DFT results

Zr4Ir7Ge6 in Im-3m, fixed Zr4Co7Ge6 cell by DFT-LDA -> density of states within about 0.4 eV of the Fermi level 0.243 states/eV per atom